Calculated properties

We ran GGA-PBEsol on NbVCo in Amm2 and found that its total spin moment is 0.00 μB/formula unit.

We ran OFR2 on AlCo₃ in P-6m2, #187 (remark: another spin order may be lower) and found that its total magnetic moment is 4.25 μB/formula unit.

When NbTiBiO₆ in Pna2₁, #33 is calculated with r2SCAN+rVV10, the net magnetic moment is 0.00 μB/formula unit.

We ran r2SCAN meta-GGA on TcBe3 in P4/mmm (remark: the magnetic order is undecided) and found that its net magnetic moment per formula unit is 0.00 μB.

When PtNb₂V in P4₂/mmc, #131 is calculated with PBEsol+SOC, the total magnetic moment per formula unit is 0.45 μB.

When wurtz-stannite CdLi₂GeO₄ is calculated with r2SCAN+rVV10, the net moment per formula unit is 0.00 μB.

We ran r2SCAN meta-GGA on Co5Al4Ge2 in P-3m1 (remark: the magnetic order is undecided) and found that its magnetic moment is 0.00 μB per formula unit.

When Al₅Zn in P6₃/mmc, #194 is calculated with r2SCAN meta-GGA, the net moment is 0.00 μB/formula unit.

When ZrYBaK₃Sb₄ in P1, #1 is calculated with r2SCAN meta-GGA, the net magnetic moment is 0.00 μB per formula unit.

We ran PBEsol+SOC on Mn2CoPd9 in P4/mmm and found that its total magnetic moment is 12.17 μB per formula unit.

We ran r2SCAN meta-GGA on WZnMg₂N₄ in Pmn2₁, #31 and found that its net magnetic moment is 0.00 μB/formula unit.

We ran r2SCAN meta-GGA on PbFe₂Mn₂O₈ in P2₁/c, #14 (remark: another spin order may be lower) and found that its net moment is 1.99 μB per formula unit.

When In₂RhCa in Cmcm, #63 is calculated with r2SCAN meta-GGA, the total magnetic moment is 0.00 μB/formula unit.

We ran r2SCAN+rVV10 on PtAg₃Br₆F₂ in C2/m, #12 and found that its magnetic moment is 0.00 μB/formula unit.

When RbCsCl₂F₂ in I4mm, #107 is calculated with r2SCAN+rVV10, the magnetic moment per formula unit is 0.00 μB.

We ran optB86b-vdW on Ba2Hg in I4/mmm and found that its net magnetic moment is 0.00 μB per formula unit.